DFT results

When Mn3NiPt4 (Cmmm) is calculated with r2SCAN meta-GGA, the energy above the hull (EAH) is 6 meV per atom, the cohesive energy (E_coh) is 5.24 eV atom⁻¹, the total DOS at the Fermi energy is 0.54 per eV per atom, the bare Sommerfeld coefficient is 10.24 mJ/(mol K²), the crystal density is 14.61 g/cc and the formation energy per atom including spin-orbit coupling is -0.588 eV atom⁻¹. When CoFeRh2Ta2Zn2 (P-4m2) is calculated with r2SCAN meta-GGA, the energy above the hull (EAH) is 67 meV per atom, the cohesive energy (E_coh) is 5.24 eV atom⁻¹, the total DOS at the Fermi energy is 0.41 per eV per atom, the bare Sommerfeld coefficient is 7.68 mJ/(mol K²), the crystal density is 12.19 g/cc and the formation energy per atom including spin-orbit coupling is -0.355 eV atom⁻¹. We ran PBEsol+DMFT on Co5MoTaW (Amm2) and found that its electronic specific heat coefficient is 34.912 mJ/(mol K²). We ran r2SCAN meta-GGA on Hf5ZrZn6 (Immm) and found that its energy above the hull (EAH) is 17 meV per atom, its cohesive energy (E_coh) is 4.11 eV atom⁻¹, its total DOS at the Fermi energy is 0.22 per eV per atom, its bare Sommerfeld coefficient is 6.1 mJ/(mol K²), its crystal density is 10.73 g/cc and its formation energy per atom including spin-orbit coupling is -0.251 eV atom⁻¹. We ran PET-OMAD-S (machine-learned potential) on ordered In0.8Al0.2P (I-4m2) and found that its wavenumber of the lowest-lying optical phonon at the Brillouin zone centre (negative if imaginary) is 54.16 1/cm, its α_V/3 (300 K) is 4.720 10⁻⁶/K, its Grüneisen constant γ at 300 K is 0.634, its Cp (300 K) is 44.70 J/(mol K) and its entropy at 298.15 K is 61.88 J/(mol K). When MnS2 (Fd-3m) is calculated with r2SCAN meta-GGA, the energy above the hull (EAH) is 9 meV per atom, the cohesive energy (E_coh) is 3.82 eV atom⁻¹, the total DOS at the Fermi energy is 0.02 per eV per atom, the bare Sommerfeld coefficient is 0.15 mJ/(mol K²) and the crystal density is 3.55 g/cc. When MnS2 (hauerite, Pa-3) is measured, the density is 3.5 g/cm³. We ran PET-OMAD-S (machine-learned potential) on calcium oxide (CaO) (P63/mmc) and found that its wavenumber of the lowest-lying optical phonon at the Brillouin zone centre (negative if imaginary) is 178.6 1/cm, its α_V/3 (300 K) is 9.476 10⁻⁶/K, its in-plane (⊥ c) coefficient of linear thermal expansion at 300 K is 5.050 10⁻⁶/K, its linear thermal expansion coefficient parallel to the c axis at 300 K is 18.33 10⁻⁶/K, its Grüneisen constant γ at 300 K is 1.198 and its Cp (300 K) is 42.66 J/(mol K). Measurements on CaO (Fm-3m) find a linear thermal expansion coefficient of 13.8 10⁻⁶/K (273 to 1973 K), a linear thermal expansion coefficient of 13 10⁻⁶/K (ceramic, 293 to 1273 K) and a Grüneisen parameter of 1.27. Measurements on CaO (NaCl type, Fm-3m) find a linear thermal expansion coefficient of 13.6 10⁻⁶/K (mean coefficient on heating, labelled alpha-1000). Measurements on CaO (lime, Fm-3m) find a heat capacity of 42.8 J/(mol K) (298 K). When Ir2O6Os (P42/mnm) is calculated with r²SCAN, quasi-harmonic to first order, at constant pressure, with the electrons' part, if any, the r2SCAN isobaric heat capacity at 300 K is 157.5 J/(mol K). We ran r2SCAN meta-GGA on Ra2AgO3 (Immm) and found that its energy above the hull (EAH) is 0.0 meV per atom, its cohesive energy (E_coh) is 4.29 eV atom⁻¹, its total DOS at the Fermi energy is 0.10 per eV per atom, its bare Sommerfeld coefficient is 1.44 mJ/(mol K²), its crystal density is 8.58 g/cc and its formation energy per atom including spin-orbit coupling is -1.905 eV atom⁻¹. When AcCeO2Sb (I4mm) is calculated with r2SCAN meta-GGA, the energy above the hull (EAH) is 9 meV per atom, the cohesive energy (E_coh) is 6.06 eV atom⁻¹, the total DOS at the Fermi energy is 0.50 per eV per atom, the bare Sommerfeld coefficient is 5.85 mJ/(mol K²), the crystal density is 7.58 g/cc and the formation energy per atom including spin-orbit coupling is -2.921 eV atom⁻¹. We ran r²SCAN+U on CsO8S2V (P-3) and found that its vibrational entropy at 50 K is 29 J/(mol K), its vibrational entropy at 100 K is 78 J/(mol K), its vibrational entropy at 200 K is 164 J/(mol K), its vibrational entropy at 298 K is 234 J/(mol K), its vibrational entropy at 600 K is 395 J/(mol K) and its vibrational entropy at 1000 K is 533 J/(mol K). When rubidium hexafluoroplatinate(IV) (Rb2PtF6) (P-3m1) is calculated with r2SCAN meta-GGA, the C_v(50 K) is 68.4 J/(mol K), the C_v(100 K) is 119.7 J/(mol K), the C_v(200 K) is 170.1 J/(mol K), the C_v(298 K) is 192.6 J/(mol K), the C_v(600 K) is 215.1 J/(mol K) and the C_v(1000 K) is 220.5 J/(mol K). When AgPS4Zn (I-4) is calculated with r2SCAN meta-GGA, the C_v(50 K) is 49.0 J/(mol K), the C_v(100 K) is 89.6 J/(mol K), the C_v(200 K) is 133.7 J/(mol K), the C_v(298 K) is 151.9 J/(mol K), the C_v(600 K) is 168.0 J/(mol K) and the C_v(1000 K) is 172.2 J/(mol K). When AgBaGaIn2 (I4mm) is calculated with r2SCAN meta-GGA, the energy above the hull (EAH) is 0.0 meV per atom, the cohesive energy (E_coh) is 2.98 eV atom⁻¹, the total DOS at the Fermi energy is 0.37 per eV per atom, the bare Sommerfeld coefficient is 4.30 mJ/(mol K²) and the crystal density is 6.92 g/cc. We ran PBEsol+DMFT on the (110) AlCo2Si surface (Fm-3m) (3.9 Å thick film) and found that its electronic specific heat coefficient is 11.716 mJ/(mol K²). We ran r2SCAN meta-GGA on Sr3Ga4O9 (P-1) and found that its vibrational entropy at 50 K is 30 J/(mol K), its vibrational entropy at 100 K is 104 J/(mol K), its vibrational entropy at 200 K is 246 J/(mol K), its vibrational entropy at 298 K is 360 J/(mol K), its vibrational entropy at 600 K is 602 J/(mol K) and its vibrational entropy at 1000 K is 797 J/(mol K).